DFT results

With DFT (PBEsol), we obtain for Zr3TaGa2 (space group P-3m1) an E_form of -0.4 eV/atom.
With r2SCAN meta-GGA, we obtain for Rh4Sb3Sn (space group #6) a V_zz(Sn) of 11.8 ×10²¹ V/m² and an electric field gradient asymmetry η at the tin nucleus of 0.55.
With MS-PBEl, we obtain for Rb2S4ScY (space group #164) a calculated minimum vertical band gap of 3.009 eV.
With HSE06 hybrid DFT, we obtain for UH12C8O6 (space group #2) a calculated band gap of 4.5 eV.